{"compound": "Ag₂Ca₆Sr", "space_group": "C2/m", "method": "r2SCAN", "single-crystal elastic constant C11 [GPa]": 32.3, "single-crystal elastic constant C12 [GPa]": 18.1, "single-crystal elastic constant C13 [GPa]": 14.7, "single-crystal elastic constant C22 [GPa]": 32.5, "single-crystal elastic constant C23 [GPa]": 19.3, "single-crystal elastic constant C33 [GPa]": 25.2}
{"compound": "Ca5Sn4", "space_group": "C2/m", "method": "r2SCAN", "single-crystal elastic constant C11 [GPa]": 60.3, "single-crystal elastic constant C12 [GPa]": 24.3, "single-crystal elastic constant C13 [GPa]": 28.8, "single-crystal elastic constant C22 [GPa]": 79.6, "single-crystal elastic constant C23 [GPa]": 21.3, "single-crystal elastic constant C33 [GPa]": 68.3}
{"compound": "RhS₄", "space_group": "P2₁/c", "method": "r2SCAN+rVV10", "single-crystal elastic constant C44 [GPa]": 40.2, "single-crystal elastic constant C55 [GPa]": 6.2, "single-crystal elastic constant C66 [GPa]": 3.2, "single-crystal elastic constant C15 [GPa]": -2.5, "single-crystal elastic constant C25 [GPa]": 1.3, "single-crystal elastic constant C35 [GPa]": -1.0}
{"compound": "C₁₈H₂₀N₄", "space_group": "P1̄", "method": "r2SCAN+rVV10", "single-crystal elastic constant C11 [GPa]": 12.4, "single-crystal elastic constant C12 [GPa]": 7.9, "single-crystal elastic constant C13 [GPa]": 12.2, "single-crystal elastic constant C22 [GPa]": 13.1, "single-crystal elastic constant C23 [GPa]": 9.6, "single-crystal elastic constant C33 [GPa]": 25.9}
{"compound": "Bi₂Pd₃S₂", "space_group": "C2/m", "method": "r2SCAN", "single-crystal elastic constant C44 [GPa]": 7.4, "single-crystal elastic constant C55 [GPa]": 16.1, "single-crystal elastic constant C66 [GPa]": 18.7, "single-crystal elastic constant C15 [GPa]": -1.6, "single-crystal elastic constant C25 [GPa]": 0.0, "single-crystal elastic constant C35 [GPa]": -0.2}
{"compound": "Mg4HgS5", "space_group": "R3m", "method": "r2SCAN", "single-crystal elastic constant C11 [GPa]": 91.5, "single-crystal elastic constant C12 [GPa]": 46.4, "single-crystal elastic constant C13 [GPa]": 40.0, "single-crystal elastic constant C33 [GPa]": 98.5, "single-crystal elastic constant C44 [GPa]": 16.8, "single-crystal elastic constant C14 [GPa]": -8.7}
{"compound": "FeW₃B₃", "space_group": "Cmcm", "method": "r2SCAN", "single-crystal elastic constant C44 [GPa]": 198, "single-crystal elastic constant C55 [GPa]": 254, "single-crystal elastic constant C66 [GPa]": 258}
{"compound": "CaZnSnO4", "space_group": "Imma", "method": "r2SCAN", "single-crystal elastic constant C44 [GPa]": 55.9, "single-crystal elastic constant C55 [GPa]": 51.8, "single-crystal elastic constant C66 [GPa]": 8.1}